{"compound": "Au1 Fe1 Pt4", "space_group": "P4/mmm", "method": "DFT (r2SCAN)", "energy of formation [eV/atom]": -0.13}
{"compound": "C6H12N2O3", "space_group": "P-1", "method": "r2SCAN+rVV10", "energy above hull [meV/atom]": 101, "cohesive energy [eV/atom]": 4.47, "density [g/cm³]": 1.44}
{"compound": "Hf4ZrTi3O4", "space_group": "Cm", "system": "+0.8% biaxial strain in the (010) plane", "method": "DFT (r2SCAN)", "longest distance from O to its first shell of neighbours [Å]": 2.352, "strain normal to the (010) plane [%]": -0.493}
{"compound": "Mn1 Ni1 Sn1", "space_group": "P63/mmc", "method": "DFT (r2SCAN)", "computed band gap [eV]": 0.00}
{"compound": "Ni2 Y1 Zn4", "space_group": "P42/mnm", "method": "DFT (r2SCAN)", "reflectance (450 nm) [%]": 56, "reflectance (550 nm) [%]": 58, "reflectance (633 nm) [%]": 62, "reflectance (650 nm) [%]": 63}
{"compound": "Cu2 Sc3 Zn3", "space_group": "P-62m", "system": "on the lattice of Sc3Pd2Zn3", "method": "rev-vdW-DF2", "density of states within about 0.2 eV of the Fermi level [states/eV per atom]": 0.915}
{"compound": "amorphous 25.8In2O3-40.3SnO2-34ZnO (mol%)", "method": "r2SCAN+rVV10", "remark": "a learned potential made the glass", "harmonic heat capacity (500 K) [J/(g K)]": 0.449, "harmonic heat capacity (600 K) [J/(g K)]": 0.462}
{"compound": "Ca5Al2", "space_group": "Ibam", "method": "DFT (r2SCAN)", "plasma frequency [eV]": 1.38, "rms Fermi velocity [×10⁵ m/s]": 2.61, "resistivity times mean free path [×10⁻¹⁶ Ω m²]": 78.0, "lowest plasma frequency [eV]": 0.95, "highest plasma frequency [eV]": 1.59, "resistivity times mean free path along best axis [×10⁻¹⁶ Ω m²]": 56.8}
{"compound": "Si1 Te3 Tl3", "space_group": "P-1", "method": "r2SCAN+rVV10", "electrons per atom (filled shells, Te 5p)": 4.3, "band centre from the valence band top (filled shells, Te 5p) [eV]": -2.12}
{"compound": "C6H5N3OS", "space_group": "P21", "method": "r2SCAN+rVV10", "quadrupole coupling size (S) [MHz]": 35.4, "highest NQR line (S) [MHz]": 19.0}
{"compound": "amorphous 69.1TiO2-24.5HfO2-6.4Nb2O5 (mol%)", "method": "r2SCAN with HSE06's shift", "remark": "a learned potential made the glass", "computed Tauc gap [eV]": 4.037, "refractive index at 633 nm": 2.359}
{"compound": "FeB-type TiSi", "space_group": "Pnma", "method": "r2SCAN, for the best-conducting or the mean polarisation", "remark": "above a zero of ε1 at 0.28 eV that is too damped to count", "energy of the lowest plasmon for the best-conducting or the mean polarisation [eV]": 18.93}